First-principles data

When Ti₆C₂N in P4₂/mnm is calculated with PBEsol, the conventional cell volume (18 atoms) is 226.2 Å³ and the volume per atom is 12.57 Å³. We ran PBE on AlGa₃N₂AsP in Cm and found that its conventional cell volume (16 atoms) is 257.6 Å³ and its volume per atom is 16.10 Å³. We ran PBEsol on Be₂Ru in P6₃/mmc and found that its conventional cell volume is 112.2 Å³ and its number of formula units Z is 4. We ran PBEsol on Zr₅Ta₃Co₂Ni₂ in Cm and found that its conventional cell volume is 397.9 Å³ and its number of formula units Z is 2. We ran r2SCAN on NiPdAl3 in P3m1 and found that its conventional cell volume is 73.65 Å³ and its number of atoms in the cell is 5. We ran r2SCAN on Ti4Ru3Cu3 in Pmma and found that its conventional cell volume is 276.8 Å³ and its number of atoms in the cell is 20. When L12 PtCu₃ is calculated with r2SCAN, the conventional cell volume (4 atoms) is 50.00 Å³ and the volume per atom is 12.50 Å³. We ran HSE06 on NaAlZrO₄ in Pnma and found that its conventional cell volume is 342.7 Å³ and its number of formula units Z is 4. When La6In2NO in Fm-3m is calculated with PET-OMAD-S (machine-learned potential), the conventional cell volume is 1042 Å³ and the number of formula units Z is 4. When PbTcI₆ in C2/m is calculated with r²SCAN+rVV10, the conventional cell volume is 712.2 Å³ and the number of atoms in the cell is 16. We ran PBEsol on Li₆YLuAs₄ in C2/m and found that its conventional cell volume is 400.1 Å³, its number of atoms in the cell is 24 and its volume per atom is 16.67 Å³. When technetium tribromide (TcBr₃) in Pmmn is calculated with r²SCAN+rVV10, the conventional cell volume (Z = 4) is 436.6 Å³ and the volume per atom is 27.29 Å³. We ran PET-OMAD-S (machine-learned potential) on SrCa₂S₃ in P3̄m1 and found that its conventional cell volume is 142.3 Å³ and its number of atoms in the cell is 6. We ran r2SCAN on CsSr2ReO6 in C2/m and found that its conventional cell volume (40 atoms) is 625.2 Å³. When AgGa₄Bi in C2/m is calculated with r2SCAN, the conventional cell volume is 506.6 Å³ and the number of atoms in the cell is 24. We ran LDA on ordered Mg₀.₅Zn₀.₅O in P3m1 and found that its conventional cell volume is 46.52 Å³ and its number of atoms in the cell is 4. When β-TaNO is calculated with MACE-MPA-0 (machine-learned potential), the conventional cell volume is 130.4 Å³ and the number of atoms in the cell is 12. When La₂RuAlO₆ in Fm3̄m is calculated with MACE-MPA-0 (machine-learned potential), the conventional cell volume is 474.6 Å³ and the number of atoms in the cell is 40. We ran PET-OMAD-S (machine-learned potential) on In₄GaP₅ in Imm2 and found that its conventional cell volume is 485.5 Å³ and its number of formula units Z is 2. When ScIrGa in P6̄m2 is calculated with HSE06, the conventional cell volume is 50.01 Å³, the number of atoms in the cell is 3 and the volume per atom is 16.67 Å³. We ran PBE on PdCo₃Ge₄ in Pm and found that its conventional cell volume (8 atoms) is 112.6 Å³. When PrBi₂ in P2₁/c is calculated with r²SCAN+rVV10, the conventional cell volume is 385.6 Å³, the number of atoms in the cell is 12 and the volume per atom is 32.13 Å³. We ran r²SCAN+rVV10 on thallium antimony telluride (TlSbTe₂) in P1̄ and found that its conventional cell volume is 540.8 Å³ and its number of atoms in the cell is 16. When Mg₂PtAg₂Pd in Pm is calculated with MACE-MPA-0 (machine-learned potential), the conventional cell volume (Z = 1) is 101.5 Å³.